Calculated properties

formula & space group & theory & result \\
\hline
Tl$_{2}$CdCl$_{2}$F$_{2}$ & I4/mmm & r2SCAN & Cl quadrupolar coupling constant C$_{Q}$ (absolute value) 12.1 MHz; highest Cl NQR frequency 6.03 MHz; EFG V$_{zz}$ (F) 7.48 ×10²¹ V/m²; F quadrupolar asymmetry parameter η$_{Q}$ 0.15 \\
LaGaGe$_{2}$ & P4/mmm & r2SCAN & Ga quadrupolar coupling constant C$_{Q}$ (absolute value) 22.0 MHz; highest Ga NQR frequency 11.0 MHz; EFG V$_{zz}$ (Ge) 12.4 ×10²¹ V/m²; Ge quadrupolar asymmetry parameter η$_{Q}$ 0.55; Ge quadrupolar coupling constant C$_{Q}$ (absolute value) 58.7 MHz; highest Ge NQR frequency 9.55 MHz \\
Sc2O2Te & P63/mmc & r2SCAN & O quadrupolar coupling constant C$_{Q}$ (absolute value) 1.47 MHz; highest O NQR frequency 0.442 MHz; EFG V$_{zz}$ (Te) 11.8 ×10²¹ V/m²; Te quadrupolar asymmetry parameter η$_{Q}$ 0.00 \\
SrMg$_{14}$MnO$_{16}$ & Pmmm & r2SCAN+U & Mn quadrupolar coupling constant C$_{Q}$ (absolute value) 66.3 MHz; highest Mn NQR frequency 19.3 MHz \\
Nb2V2Mo3 & C2/m & r2SCAN & V quadrupolar coupling constant C$_{Q}$ (absolute value) 0.918 MHz; highest V NQR frequency 0.188 MHz \\
Mg$_{2}$ScO$_{2}$(PO$_{4}$) & C2/c & r2SCAN & Sc quadrupolar coupling constant C$_{Q}$ (absolute value) 52.0 MHz; highest Sc NQR frequency 10.8 MHz; EFG V$_{zz}$ (P) 0.59 ×10²¹ V/m²; P quadrupolar asymmetry parameter η$_{Q}$ 0.42 \\
MgNiSn$_{3}$ & Cmmm & r2SCAN & Ni quadrupolar coupling constant C$_{Q}$ (absolute value) 8.35 MHz; highest Ni NQR frequency 4.22 MHz \\
BaCaPd2Al4 & Amm2 & r2SCAN & Ca quadrupolar coupling constant C$_{Q}$ (absolute value) 3.03 MHz; highest Ca NQR frequency 0.597 MHz \\
Pb2Cu(OH)2Cl3 & I41/acd, #142 & r2SCAN+rVV10 & H quadrupolar coupling constant C$_{Q}$ (absolute value) 0.279 MHz; highest H NQR frequency 0.210 MHz \\
C$_{17}$H$_{15}$BrF$_{3}$NO$_{3}$ & P2$_{1}$ & r2SCAN+rVV10 & Br quadrupolar coupling constant C$_{Q}$ (absolute value) 553 MHz; highest Br NQR frequency 277 MHz \\
In$_{3}$SCl$_{7}$ & P3m1 & r2SCAN+rVV10 & S quadrupolar coupling constant C$_{Q}$ (absolute value) 6.07 MHz; highest S NQR frequency 3.03 MHz \\
Ag$_{3}$MoBr$_{2}$Cl$_{6}$ & C2/m & r2SCAN+U+rVV10 & Br quadrupolar coupling constant C$_{Q}$ (absolute value) 255 MHz; highest Br NQR frequency 130 MHz \\